1. Tm2Ti2O7 [Fd-3m], Zr on Tm's site: r²SCAN with HSE06 band edges (remark: 4f levels left out) charge-state transition level (-/+) referenced to the VBM 3.62 eV, charge-state transition level (-/+) under the CBM 0.79 eV
2. Li4WO5 [No. 2], native lithium interstitial (Li_i): r²SCAN with HSE06 band edges (remark: further charges may be stable) charge-state transition level (0/+) referenced to the VBM 3.88 eV, charge-state transition level (0/+) under the CBM 1.18 eV
3. CuInGeSe4 [No. 82], fluorine substituting for selenium (F_Se): HSE06 hybrid DFT charge-state transition level (-/+) referenced to the VBM 1.10 eV, charge-state transition level (-/+) under the CBM 0.64 eV
4. Al4SiO8 [No. 12], phosphorus substituting for silicon (P_Si): HSE06 hybrid DFT (remark: further charges may be stable) charge-state transition level (-/+) referenced to the VBM 4.90 eV, charge-state transition level (-/+) under the CBM 1.73 eV
5. 2H-tungsten diselenide, nitrogen–vacancy complex (N_Se–V_W): HSE06 hybrid DFT (remark: N_Se–v_W(0) is lower with its parts further apart) charge-state transition level (-/0) referenced to the VBM 0.29 eV, charge-state transition level (-/0) under the CBM 1.16 eV
6. ordered Ga0.5Al0.5P [No. 122], aluminum vacancy (V_Al): r²SCAN with HSE06 band edges (remark: further charges may be stable) charge-state transition level (+/3+) referenced to the VBM 0.63 eV, charge-state transition level (+/3+) under the CBM 1.65 eV, charge-state transition level (-/+) referenced to the VBM 1.11 eV, charge-state transition level (-/+) under the CBM 1.17 eV, charge-state transition level (2-/-) referenced to the VBM 1.19 eV, charge-state transition level (2-/-) under the CBM 1.10 eV
7. pseudobrookite-type aluminum titanate, interstitial hydrogen atom (H_i): DD-RSH-CAM charge-state transition level (0/+) referenced to the VBM 4.30 eV, charge-state transition level (0/+) under the CBM 2.30 eV, charge-state transition level (-/0) referenced to the VBM 6.16 eV, charge-state transition level (-/0) under the CBM 0.43 eV
8. powellite (calcium molybdate), chlorine substituting for oxygen (Cl_O): r²SCAN with HSE06 band edges (remark: further charges may be stable) charge-state transition level (0/+) referenced to the VBM 3.23 eV, charge-state transition level (0/+) under the CBM 1.65 eV
9. Zn3BeS4 [No. 121], nickel substituting for zinc (Ni_Zn), site 2a at 0 0 0: r²SCAN with HSE06 band edges charge-state transition level (0/+) referenced to the VBM 0.45 eV, charge-state transition level (0/+) under the CBM 3.56 eV, charge-state transition level (-/0) referenced to the VBM 2.32 eV, charge-state transition level (-/0) under the CBM 1.68 eV
10. ordered ZnTe0.5Se0.5 [No. 160], zinc vacancy (V_Zn), site 3a at 0 0 0.49: HSE06 hybrid DFT charge-state transition level (-/0) referenced to the VBM 0.06 eV, charge-state transition level (-/0) under the CBM 1.48 eV, charge-state transition level (2-/-) referenced to the VBM 0.25 eV, charge-state transition level (2-/-) under the CBM 1.30 eV
11. 4H-silicon carbide, gallium–scandium complex (Ga_Si–Sc_Si): HSE06 hybrid DFT charge-state transition level (-/0) referenced to the VBM 0.34 eV, charge-state transition level (-/0) under the CBM 2.80 eV, charge-state transition level (2-/-) referenced to the VBM 1.21 eV, charge-state transition level (2-/-) under the CBM 1.93 eV
12. indium antimonate [No. 14], antimony-on-indium antisite defect (Sb_In): HSE06 hybrid DFT (remark: further charges may be stable) charge-state transition level (+/2+) referenced to the VBM 2.64 eV, charge-state transition level (+/2+) under the CBM 0.10 eV, charge-state transition level (0/+) referenced to the VBM 2.71 eV, charge-state transition level (0/+) under the CBM 0.02 eV